Simulation summary

Calculations on yellow-phase PbCsI3 with r2SCAN+rVV10 yield an avg. on-site spring constant k of Cs of 23 N/m, an avg. on-site spring constant k of Pb of 54 N/m and an avg. on-site spring constant k of I of 35 N/m.
With r2SCAN+rVV10, we obtain for monoclinic Ga2TeSeS in No. 9 a normalized first moment of the occupied Te 5p projected density of states about the VBM of -2.42 eV, an occupation n_4p per Se atom of 4.5, a normalized first moment of the occupied Se 4p projected density of states about the VBM of -2.07 eV, an occupation n_3p per S atom of 4.5 and a normalized first moment of the occupied S 3p projected density of states about the VBM of -3.49 eV.